r2SCAN+rVV10 run on MoZrAlS5 (Imm2) finished: unit cell volume = 2534 Å³, number of formula units Z = 16, volume per atom = 19.80 Å³
r2SCAN run on NdIO5 (C2/c) finished: cell volume V (Z = 4) = 411.3 Å³
r2SCAN+rVV10 run on GaY5Te4 (I4/m) finished: unit cell volume = 570.0 Å³, number of formula units Z = 2, volume per atom = 28.50 Å³
PBEsol run on AuIn3Sb4 (I-42m) finished: unit cell volume (16 atoms) = 528.9 Å³
r2SCAN run on CoHfGe (Pnma) finished: cell volume (12 atoms) = 181.3 Å³
r2SCAN run on AuAgNa2TeSe (Pmm2) finished: unit cell volume = 140.9 Å³, number of atoms in the cell = 6, volume per atom = 23.48 Å³
r2SCAN+rVV10 run on silver tetrafluoroaurate (AgAuF4) (Immm) finished: cell volume V (12 atoms) = 186.1 Å³
PET-OMat-S (machine-learned potential) run on NiCuIn2 (C2/m) finished: unit cell volume (24 atoms) = 436.6 Å³
HSE06 run on disilicon tritelluride (Si2Te3) (C2/m) finished: unit cell volume = 783.8 Å³, number of formula units Z = 4, volume per atom = 39.19 Å³
r2SCAN run on PbCoMn2 (Imm2) finished: unit cell volume (Z = 2) = 129.9 Å³, volume per atom = 16.24 Å³
PBEsol run on FeRu2Sc3 (Cmmm) finished: unit cell volume (12 atoms) = 188.8 Å³
MACE-MPA-0 (machine-learned potential) run on Mn3Fe5 (I4/mmm) finished: unit cell volume = 178.7 Å³, number of atoms in the cell = 16